First-principles data

ScIr2Ga4 [No. 166]
functional: optPBE-vdW
cell volume (hexagonal axes): 349.8 Å³
number of formula units Z: 3

Al4Se3SCl4 [No. 1]
functional: r²SCAN+D3(BJ)
unit cell volume (12 atoms): 307.0 Å³